Q: What does Boltzmann equation in the hybrid HSE06, with S's mass set to 127.6 give for chalcopyrite CuGaS2 in I-42d (temperature: 300, mass of: S, mass: 127.6)?
A: The mean lattice thermal conductivity at 300 K by the Boltzmann equation in HSE06, with one element's mass changed is 9.64 W/(m K), the lattice thermal conductivity in its best direction at 300 K by the Boltzmann equation in HSE06, with one element's mass changed is 10.43 W/(m K), the lattice thermal conductivity in its worst direction at 300 K by the Boltzmann equation in HSE06, with one element's mass changed is 9.24 W/(m K), the ratio of the best direction's lattice thermal conductivity to the worst's at 300 K by the Boltzmann equation in HSE06, with one element's mass changed is 1.13, the mean lattice thermal conductivity with one isotope of each element at 300 K by the Boltzmann equation in HSE06, with one element's mass changed is 9.73 W/(m K) and the mean width of the phonons, as a share of their frequency, at 300 K by the Boltzmann equation in HSE06, with one element's mass changed is 1.61 %.